Hole-type charge carriers in As2SeS2 (R-3m) was studied in HSE06 + spin-orbit coupling, where its Seebeck coefficient α for a doping density of 1e+18/cm³ at 300 K equals 604 uV/K, its Seebeck coefficient α for a doping density of 1e+19/cm³ at 300 K equals 407 uV/K, its Seebeck coefficient α for a doping density of 1e+20/cm³ at 300 K equals 217 uV/K and its Seebeck coefficient α for a doping density of 1e+21/cm³ at 300 K equals 83 uV/K.